First-principles data

We ran r2SCAN+U on MnTcO$_{4}$F [No. 12] and found that its distance to the next valence band of its spin is 0.28 eV. When BiNiIO6 [P-31c] is calculated with DFT-r2SCAN, the field gradient Vzz (Bi) is -9.49 ×10²¹ V/m², the field gradient's asymmetry (Bi) is 0.01, the quadrupole coupling size (Bi) is 96.8 MHz, the highest NQR line (Bi) is 16.1 MHz, the field gradient Vzz (Ni) is 0.45 ×10²¹ V/m² and the field gradient's asymmetry (Ni) is 0.04. When the La-Th-Pb compound LaThPb$_{6}$ [No. 123] is calculated with DFT-r2SCAN, the net moment is 0.00 μB per atom. We ran DFT-r2SCAN on Sm$_{3}$CuSiS$_{7}$ [No. 173] (T = 600 K) and found that its lattice thermal conductivity is 1.3 W/(m K), its isotopically pure lattice thermal conductivity is 1.3 W/(m K), its lattice thermal conductivity in 100 nm grains is 1.0 W/(m K), its lattice thermal diffusivity is 0.68 mm²/s, its isochoric heat capacity is 1.92 MJ/(m³ K) and its heat capacity weighted anharmonic linewidth percent of frequency is 3.9. We ran DFT-r2SCAN on the Ti-Rh-Pt compound TiRh$_{4}$Pt$_{4}$ [No. 8] and found that its unscreened plasma energy of free electrons is 3.84 eV, its least unscreened plasma energy over polarisations is 3.60 eV, its plasmonic quality −ε1/ε2 at 633 nm is 0.48, its sunlight absorbed by an opaque piece is 25 %, its daylight through a 10 nm film is 11 % and its width of hyperbolic range is 0.00 eV. When MgSiO$_{3}$ post-perovskite (+2% [010] uniaxial strain) is calculated with DFT-r2SCAN, the static permittivity is 15.0. As measured, unstrained MgSiO3 (phase not stated) has a static permittivity of 6 (ceramic, at 1 MHz). We ran r2SCAN+rVV10 on calcium tin iodide (CaSnI$_{4}$) [No. 12] and found that its shear modulus is 7.7 GPa, its Young's modulus is 19.7 GPa, its Poisson ratio is 0.27, its density is 4.55 g/cm³, its hydrostatic bulk modulus is 14.1 GPa and its universal anisotropy index is 1.2. We ran DFT-HSE06 on CaAl$_{2}$(NH$_{2}$)$_{8}$ [No. 7] and found that its calculated band gap is 4.79 eV. When platinum zirconium germanide (Pt$_{2}$ZrGe) [No. 63] is calculated with DFT-r2SCAN, the colour CIELAB (L*) is 78, the colour CIELAB (a*) is -2, the colour CIELAB (b*) is 2 and the colour CIELAB (C*) is 3. When HfW$_{2}$(100)/Cu(100) is calculated with r2SCAN+rVV10, the work of separation is 4.03 J/m², the shortest distance across is 2.45 Å and the contact potential is -0.402 eV. When Lu substituting for Y in Mg3Y3Rh2Zn [P31m] (1 in 9) is calculated with DFT-HSE06 (remark: doubtful: it includes the strain energy of another functional's geometry), the substitution energy is 0.05 eV. When a bilayer with HfSe$_{3}$ on top of PtS$_{2}$ is calculated with r2SCAN+rVV10, the binding energy is 16.1 meV/Å², the spacing is 3.42 Å and the interface dipole is -0.135 eV. When copper nickel selenide (CuNi$_{3}$Se$_{8}$) [No. 12] is calculated with DFT-r2SCAN, the field gradient Vzz (Cu) is 0.67 ×10²¹ V/m², the field gradient's asymmetry (Cu) is 0.63, the quadrupole coupling size (Cu) is 3.55 MHz and the highest NQR line (Cu) is 1.89 MHz. When AgZn2AlSe4 [I-42m] is calculated with r2SCAN+SOC, the undoped Seebeck coefficient (900 K) is -739 μV/K. We ran r2SCAN+rVV10 on Rh(110)/La$_{2}$Zr$_{2}$O$_{7}$(110) (remark: this method failed a lab check: work of separation) and found that its work of separation is 1.35 J/m². We ran DFT-HSE06 on RhNiCu3Al5 [P4mm] (+1% biaxial strain in the (100) plane) and found that its density of states within about 0.2 eV of the Fermi level is 0.231 states/eV per atom and its mean in-plane stress, positive in tension is 0.882 GPa. When the (011) face of barium zirconium oxide (BaZr$_{5}$O$_{11}$) [No. 14] is calculated with DFT-r2SCAN, the surface energy is 1.10 J/m². We ran DFT-r2SCAN on the Sc-Mg-Co compound ScMg$_{2}$Co$_{9}$ [No. 166] and found that its log moment slope with log volume is 0.59 and its hydrostatic bulk modulus is 140 GPa. When Sb substituting for Mo (site 1 of 2) in Mo2VSnS8 [P3m1] (1 in 6) is calculated with MACE-MPA-0 (machine-learned potential) (remark: doubtful: it includes the strain energy of another functional's geometry), the substitution energy is 4.63 eV. When the Co-Pd-Pt compound Co$_{2}$PdPt [No. 129] is calculated with DFT-r2SCAN, the magnetisation is 1.04 T and the spin polarisation at Fermi level is -56 %. When Sc4Sb2AsTe [P2/m] is calculated with DFT-r2SCAN, the resistivity times mean free path along worst axis is 26.6 ×10⁻¹⁶ Ω m². When a neutral La vacancy in LaPd3S4 [Pm-3n] (32-atom cell, from the pure elements) is calculated with optB88-vdW (remark: doubtful: it includes the strain energy of another functional's geometry), the defect formation energy is 6.63 eV. We ran r2SCAN+rVV10 with HSE06 band edges on SrSe(100) covered by LuNbO$_{4}$(110) and found that its valence offset (film less substrate) is -2.13 eV and its conduction offset (film less substrate) is 0.13 eV. When tetragonal BaC$_{2}$ is calculated with DFT-r2SCAN, the mean electron mass is 0.51 electron masses. We ran HISS+SOC on the Pt-Ga compound Pt$_{2}$Ga$_{5}$ [No. 166] and found that its calculated band gap is 0.00 eV. When Pb$_{4}$SnSe$_{2}$Te$_{3}$ [No. 160] is calculated with DFT-PBEsol, the elastic constant C33 is 69.56 GPa, the elastic constant C44 is 47.24 GPa, the Poisson's ratio (Hill average) is 0.251, the longitudinal speed of sound in a polycrystal is 3.300 km/s, the transverse speed of sound in a polycrystal is 1.902 km/s and the elastic Debye temperature is 200.4 K. We ran r2SCAN with HSE06 band edges on interstitial Sr in beta-SrCN$_{2}$ (remark: further charges may be stable) and found that its transition level above valence band (+2/+1) is 2.15 eV, its transition level below conduction band (+2/+1) is 2.23 eV, its transition level above valence band (+1/0) is 3.44 eV and its transition level below conduction band (+1/0) is 0.95 eV. We ran DFT-r2SCAN on scandium manganese copper antimonide (Sc$_{2}$Mn$_{3}$Cu$_{9}$Sb$_{7}$) [No. 174] (remark: the magnetic order is undecided) and found that its net moment is 0.00 μB per atom. When Ti$_{2}$MnRh$_{2}$AuGa$_{2}$ [No. 115] (at the lattice parameters of Ti$_{2}$MnRh$_{2}$CuGa$_{2}$) is calculated with HSE12+SOC, the calculated band gap is 0.00 eV. When Sc4AsP3 [Cmmm] is calculated with DFT-r2SCAN, the phonon energy below which half of the resistivity at 77 K lies is 25 meV. We ran r2SCAN+SOC on mobile holes (h⁺) in lithium copper arsenide (Li$_{2}$CuAs) [No. 194] (remark: The undoped crystal's own electrons and holes change the coefficient by 10 μV/K or more up to 10²¹ per cm³ at 300 K, up to 10²¹ at 600 K and up to 10²¹ at 900 K, and the second set's often at heavier doping and lower temperature too. Those values hang on the overlap, and on giving electrons and holes the same relaxation time. r2SCAN can close a real gap. HSE06 gives these bands no gap) and found that its Seebeck coefficient at 300 K (doping 1e+18 per cm³) is 23 μV/K, its Seebeck coefficient at 300 K (doping 1e+19 per cm³) is 23 μV/K, its Seebeck coefficient at 300 K (doping 1e+20 per cm³) is 22 μV/K and its Seebeck coefficient at 300 K (doping 1e+21 per cm³) is 13 μV/K. We ran r2SCAN with HSE06 band edges on a N antisite on the Al site in ordered Ga$_{0.5}$Al$_{0.5}$N [No. 26] and found that its transition level above valence band (+2/+1) is 1.04 eV, its transition level below conduction band (+2/+1) is 3.34 eV, its transition level above valence band (+1/0) is 2.31 eV, its transition level below conduction band (+1/0) is 2.07 eV, its transition level above valence band (0/-1) is 2.48 eV and its transition level below conduction band (0/-1) is 1.90 eV.